Calculated properties

Hf3NiRu2 (P4/mmm)
functional: r2SCAN
unit cell volume: 99.30 Å³
number of formula units Z: 1

La2ScInN (P4/mmm)
functional: r2SCAN
unit-cell volume (5 atoms): 121.3 Å³

Ca2AlTiO6 (P21/c)
functional: r2SCAN
conventional cell volume (20 atoms): 215.2 Å³
volume per atom: 10.76 Å³

IrPtCu2Be4 (I4/mmm)
functional: r2SCAN
unit-cell volume: 166.4 Å³
number of atoms in the cell: 16

rock-salt CdS (Fm-3m)
functional: r2SCAN
volume of the unit cell: 162.7 Å³
number of atoms in the cell: 8
volume per atom: 20.34 Å³

Si7Ge2Sn5 (R3m)
functional: GFN1-xTB (tight binding)
conventional cell volume (hexagonal axes, Z = 3): 1089 Å³

1T-PdTe2
functional: r²SCAN+D3(BJ)+SOC
cell volume V (3 atoms): 73.36 Å³
volume per atom: 24.45 Å³

MgZnBeO3 (P61)
functional: r2SCAN
volume of the conventional unit cell (36 atoms): 348.5 Å³